Simulation summary

hybrid DFT (HSE06) run on tetragonal In3Os [P4_2/mnm] finished: lowest optical phonon at the zone centre (negative if imaginary) = 52.56 cm⁻¹
DFT (r2SCAN) run on tetragonal Au4Cu4Ge [I4/mmm] finished: electrons per atom (filled shells, Ge 4p) = 3.0, band centre from the Fermi level (filled shells, Ge 4p) = -4.41 eV
hybrid DFT (HSE06) run on tetragonal PtNi2Ge [I4/mcm] finished: calculated band gap = 0.00 eV
r2SCAN+U run on monoclinic CrAgO2F2 [P2_1/m] finished: mean electron mass = 6.00 m_e
DFT (r2SCAN) run on tetragonal Ti5SbP2 [I4/mcm] finished: unscreened plasma energy of free electrons = 2.33 eV, least unscreened plasma energy over polarisations = 2.00 eV, lowest plasmon = 19.30 eV, plasmonic quality −ε1/ε2 at 633 nm = 0.08, sunlight absorbed by an opaque piece = 45 %, daylight through a 10 nm film = 29 %
PET-OMat-S (machine-learned potential) run on wurtzite CdSe, biaxially strained by +2% in the (10-10) plane, cell otherwise fixed finished: lowest optical phonon at the zone centre (negative if imaginary) = 38.70 cm⁻¹
r2SCAN+rVV10 run on Cu2SiTe3 [Cc], (11-1) surface, ending in 2 Cu over Te, from the bulk band edges finished: surface ionization energy = 4.71 eV
SevenNet-l3i5 (machine-learned potential) run on tetragonal Ga4PAsSb2 [P-4m2], fixed In4PAsSb2 cell finished: lowest optical phonon at the zone centre (negative if imaginary) = 51.96 cm⁻¹
r2SCAN+rVV10 shifted to the HSE06 gap run on rhombohedral Pb2Ba3Cl10 [R-3m] finished: refractive index at long wavelengths = 1.86, electronic permittivity = 3.48, refractive index at 589 nm = 1.91, birefringence at long wavelengths = 0.003, birefringence at 589 nm = 0.002, Abbe number = 29
DFT (r2SCAN) run on rhombohedral CoFe4 [R-3m] finished: net moment = 2.48 μB/atom
hybrid DFT (HSE06) run on orthorhombic Au8PdY2 [Immm] finished: calculated band gap = 0.00 eV
r2SCAN+rVV10 run on monoclinic Ni2TaTe2S [P2_1/m] finished: unscreened plasma energy of free electrons = 1.86 eV, least unscreened plasma energy over polarisations = 1.27 eV, lowest plasmon = 19.24 eV, sunlight absorbed by an opaque piece = 60 %, daylight through a 10 nm film = 34 %, width of hyperbolic range = 0.00 eV
DFT (PBE) run on tetragonal SnTiRh2 [I4/mmm] finished: lattice constant a = 4.145 Å, lattice constant c = 7.382 Å
hybrid DFT (HSE06) run on orthorhombic Pd3Nb2Se8 [Pbam], V_Nb defect finished: transition level above valence band (+1/0) = 0.57 eV, transition level below conduction band (+1/0) = 0.43 eV, transition level above valence band (0/-1) = 0.75 eV, transition level below conduction band (0/-1) = 0.25 eV
DFT (r2SCAN) run on Ca5Rh19P12 [P-62m] (remark: metallic, and in good metals electrons carry most of the heat) finished: bulk over shear modulus = 2.58, longitudinal sound speed = 5.99 km/s, transverse sound speed = 3.03 km/s, mean sound speed = 3.39 km/s, Debye temperature = 411 K, minimum lattice thermal conductivity = 1.1 W/(m K)
HSE06 + SOC run on monoclinic Ag2CO3, conduction electrons finished: Seebeck coefficient at 300 K (doping 1e+18 per cm³) = -473 μV/K, Seebeck coefficient at 300 K (doping 1e+19 per cm³) = -278 μV/K, Seebeck coefficient at 300 K (doping 1e+20 per cm³) = -108 μV/K, Seebeck coefficient at 300 K (doping 1e+21 per cm³) = -27 μV/K
DFT (r2SCAN) run on monoclinic Mo4W2Nb2Ta [C2/m] finished: field gradient Vzz (Ta) = 8.69 ×10²¹ V/m², field gradient's asymmetry (Ta) = 0.10, quadrupole coupling size (Ta) = 666 MHz, highest NQR line (Ta) = 143 MHz, field gradient Vzz (Nb) = 3.24 ×10²¹ V/m², field gradient's asymmetry (Nb) = 0.26
DFT (r2SCAN) run on hexagonal Ni3YSi2 [P6_3/mmc] finished: volume = 14.2 Å³/atom
r2SCAN+rVV10 run on Ir(111) on ZnWO4(010) (wolframite structure) finished: spacing = 2.07 Å
DFT (PBEsol) run on orthorhombic Co6VMn2Ge3 [Immm] finished: energy of formation = -0.27 eV/atom
r2SCAN+rVV10 run on cubic TaAg3Se4 [P-43m] finished: gap slope with pressure = 45.4 meV/GPa, calculated gap slope with log volume = -1.07 eV, calculated least direct gap slope with log volume = 0.36 eV, hydrostatic bulk modulus = 23.6 GPa
DFT (r2SCAN) run on hexagonal PbCuYb [P6_3/mmc] finished: permittivity at 633 nm (ε1) = -1.4, permittivity at 633 nm (ε2) = 19
hybrid DFT (HSE06) run on orthorhombic Ga4InAlCu2La2 [Pmm2], +0.75% (100) biaxial strain finished: volume = 20.3 Å³/atom
r2SCAN shifted to the HSE06 gap run on Cu2(PO4)(OH) [P21/c] finished: refractive index at 589 nm (along b) = 1.77, refractive index at 589 nm (at 12° from a) = 1.83, refractive index at 589 nm (at 25° from c) = 1.89